## GaAsS4 (I-4), at 3 GPa
DFT (r2SCAN) results
lowest optical phonon at the zone centre (negative if imaginary): 103.8 cm⁻¹
mean electronic relative permittivity: 6.146
long-wavelength refractive index (mean over directions): 2.479
birefringence (extraordinary less ordinary index): 0.104

## MoTiSiGe3 (C2), -2.25% biaxial strain in the (010) plane, other dimensions held
PET-MAD-S 1.6 (machine-learned potential) results
lowest optical phonon at the zone centre (negative if imaginary): 131.7 cm⁻¹

## HgAl4Sb4S (R3m)
hybrid DFT (HSE06) results
lowest optical phonon at the zone centre (negative if imaginary): 23.24 cm⁻¹

## Ga5N3As2 (R3m), at 5 GPa
DFT (r2SCAN) results
lowest optical phonon at the zone centre (negative if imaginary): 46.24 cm⁻¹

## Mg3Mn3Se4Te2 (P3m1), +3% biaxial strain in the (0001) plane, other dimensions held
DFT-PBEsol results
remark: not the ground state
lowest optical phonon at the zone centre (negative if imaginary): 23.52 cm⁻¹

## HgGa2S2Se2 (C2), at 3 GPa
DFT-PBEsol results
lowest optical phonon at the zone centre (negative if imaginary): 49.09 cm⁻¹

## TiNb2Sb (Ama2)
DFT-PBEsol results
lowest optical phonon at the zone centre (negative if imaginary): 100.5 cm⁻¹

## YRuSi (P4/nmm)
DFT (r2SCAN) results
lowest optical phonon at the zone centre (negative if imaginary): 130.5 cm⁻¹

## HgSn4S5 (R-3m), on the lattice of PbSn4S5
DFT (r2SCAN) results
lowest optical phonon at the zone centre (negative if imaginary): -81.90 cm⁻¹

## HfTaNi4Si4 (Cmmm), at 5 GPa
PET-OMAD-S (machine-learned potential) results
lowest optical phonon at the zone centre (negative if imaginary): 93.78 cm⁻¹

## ordered WGe0.75Si1.25 (Cm)
PET-MAD-S 1.6 (machine-learned potential) results
lowest optical phonon at the zone centre (negative if imaginary): 111.6 cm⁻¹

## MgCdHg3Te5 (R3m)
PET-OMat-S (machine-learned potential) results
lowest optical phonon at the zone centre (negative if imaginary): 17.02 cm⁻¹
mean lattice thermal conductivity at 300 K: 1.330 W/(m K)
lattice thermal conductivity across the c axis at 300 K: 1.494 W/(m K)
lattice thermal conductivity along the c axis at 300 K: 1.003 W/(m K)
mean lattice thermal conductivity at 300 K with a single isotope of each element: 1.338 W/(m K)